First-principles data

Within r2SCAN+rVV10, orthorhombic W₂VTaS₈ (Pmm2) is found to have an E_hull of 40 meV/atom, an E_coh per atom of 5.55 eV atom⁻¹, a D(EF) of 0.28 per eV per atom, a bare electronic specific heat coefficient γ of 8.0 mJ/(mol K²), a density ρ of 6.47 g/cm³ and a ΔHf (incl. SOC) of -0.988 eV atom⁻¹.

Within r2SCAN meta-GGA, rhombohedral Np₃MnNa₃S₈ (R3̄m) is found to have an E_hull of 63 meV/atom, an E_coh per atom of 4.57 eV atom⁻¹, a D(EF) of 0.34 per eV per atom, a bare electronic specific heat coefficient γ of 12.2 mJ/(mol K²), a density ρ of 5.03 g/cm³ and a ΔHf (incl. SOC) of -1.682 eV atom⁻¹.

tetragonal Rh₅ZrSc₂B₂ (P4/mbm) was studied in r2SCAN meta-GGA, where its E_hull equals 39 meV/atom, its E_coh per atom equals 6.24 eV atom⁻¹, its D(EF) equals 0.20 per eV per atom, its bare electronic specific heat coefficient γ equals 4.7 mJ/(mol K²) and its density ρ equals 8.48 g/cm³.

In the lab, AlNi4Y (Haucke compound, P6/mmm) shows a Sommerfeld coefficient of 11.82 mJ/(mol K²) (polycrystal, low-temperature calorimetry). orthorhombic AlNi₄Y (Cmmm) was studied in r2SCAN meta-GGA, where its E_hull equals 0.0 meV/atom, its E_coh per atom equals 4.88 eV atom⁻¹, its D(EF) equals 0.49 per eV per atom, its bare electronic specific heat coefficient γ equals 6.84 mJ/(mol K²) and its density ρ equals 7.02 g/cm³.

Within r2SCAN meta-GGA, orthorhombic Ni₂Mg₂Sc₃ (Cmmm) is found to have an E_hull of 44 meV/atom, an E_coh per atom of 3.79 eV atom⁻¹, a D(EF) of 0.62 per eV per atom, a bare electronic specific heat coefficient γ of 10.15 mJ/(mol K²) and a density ρ of 3.67 g/cm³.

Within r2SCAN meta-GGA, monoclinic RuLi₂O₃ (C2/m) is found to have an E_hull of 0.0 meV/atom, an E_coh per atom of 4.71 eV atom⁻¹, a D(EF) of 0.02 per eV per atom, a bare electronic specific heat coefficient γ of 0.36 mJ/(mol K²) and a density ρ of 5.18 g/cm³.

Measurements on AlNb4C3 (P63/mmc) find a density of 6.98 g/cm³. Within r2SCAN meta-GGA, AlNb₄C₃ MAX phase is found to have an E_hull of 12 meV/atom, an E_coh per atom of 7.17 eV atom⁻¹, a D(EF) of 0.28 per eV per atom, a bare electronic specific heat coefficient γ of 5.28 mJ/(mol K²) and a density ρ of 6.95 g/cm³.

Within r2SCAN meta-GGA, Y2Sc2Ga2O (I4/mmm) is found to have an E_hull of 0.0 meV/atom, an E_coh per atom of 5.01 eV atom⁻¹, a D(EF) of 0.21 per eV per atom, a bare electronic specific heat coefficient γ of 3.43 mJ/(mol K²) and a density ρ of 4.95 g/cm³.

Within r2SCAN meta-GGA, tetragonal Hf₃Te (I4̄) is found to have an E_hull of 41 meV/atom, an E_coh per atom of 5.73 eV atom⁻¹, a D(EF) of 0.58 per eV per atom, a bare electronic specific heat coefficient γ of 5.48 mJ/(mol K²), a density ρ of 12.51 g/cm³ and a ΔHf (incl. SOC) of -0.393 eV atom⁻¹.

hexagonal AlGa₄Ca (P6/mmm) was studied in r2SCAN meta-GGA, where its E_hull equals 103 meV/atom, its E_coh per atom equals 3.09 eV atom⁻¹, its D(EF) equals 0.35 per eV per atom, its bare electronic specific heat coefficient γ equals 4.86 mJ/(mol K²) and its density ρ equals 5.03 g/cm³.

Within r2SCAN+U+rVV10, triclinic Cu₂PbNaCl₆ (P1) is found to have an E_hull of 41 meV/atom, a D(EF) of 0.13 per eV per atom, a bare electronic specific heat coefficient γ of 3.1 mJ/(mol K²), a density ρ of 4.23 g/cm³ and a ΔHf (incl. SOC) of -1.132 eV atom⁻¹.

Within r2SCAN meta-GGA, tetragonal Pt₄Ca₂P₃ (I4̄m2) is found to have an E_hull of 12 meV/atom, an E_coh per atom of 5.18 eV atom⁻¹, a D(EF) of 0.58 per eV per atom, a bare electronic specific heat coefficient γ of 12.24 mJ/(mol K²), a density ρ of 9.86 g/cm³ and a ΔHf (incl. SOC) of -1.038 eV atom⁻¹.